Calculated properties

BEEF-vdW gives MgPt2Al in P4/mmm a volume of the conventional unit cell (Z = 1) of 61.34 Å³.
r2SCAN meta-GGA predicts that MgY2GeN4 in I-42m has a volume of the conventional unit cell (Z = 2) of 240.2 Å³.
r2SCAN meta-GGA predicts that BiV3O9 in C2/m has a conventional cell volume (52 atoms) of 666.6 Å³.
r2SCAN meta-GGA predicts that BaSr in Pm-3m has a cell volume (2 atoms) of 121.4 Å³.
DFT (PBE) predicts that U4ZrSiSb3 in P-6c2 has a unit cell volume (18 atoms) of 429.5 Å³.
r2SCANh gives LaHfTaO6 in Pna2_1 a volume of the conventional unit cell (Z = 4) of 479.5 Å³.
r2SCAN meta-GGA predicts that ScNiAsH in P-6m2 has a unit cell volume (4 atoms) of 48.88 Å³.
r2SCAN+D3(BJ) predicts that Zr2VTe6 in C2/m has a unit cell volume of 524.4 Å³ and a number of atoms in the cell of 18.
r2SCAN meta-GGA gives Sr2MgBi2 in Cmc2_1 a unit-cell volume of 719.2 Å³, a number of atoms in the cell of 20 and a volume per atom of 35.96 Å³.
DFT (PBEsol) gives Rh2ZnMg in P4/mmm a volume of the unit cell of 55.58 Å³ and a number of formula units Z of 1.
HSE06 hybrid DFT predicts that Na2SnS2Te in Imm2 has a conventional cell volume of 385.4 Å³ and a number of formula units Z of 2.
DFT (PBEsol) gives Sc4PtNi2Ge in R-3m a unit-cell volume (hexagonal axes) of 395.7 Å³ and a number of atoms in the cell of 24.
DFT (PBEsol) predicts that NbVRe2B4 in Amm2 has a conventional cell volume (16 atoms) of 158.8 Å³.
DFT (PBEsol) predicts that La3Pt7Pd2 in R-3m has a volume of the unit cell (hexagonal axes) of 676.1 Å³ and a number of atoms in the cell of 36.
r2SCAN0 gives CsNa5As2 in Immm a unit cell volume (16 atoms) of 525.7 Å³.
rev-vdW-DF2 predicts that ZrTi2SeS5 in Cm has a conventional cell volume of 369.3 Å³, a number of formula units Z of 2 and a volume per atom of 20.52 Å³.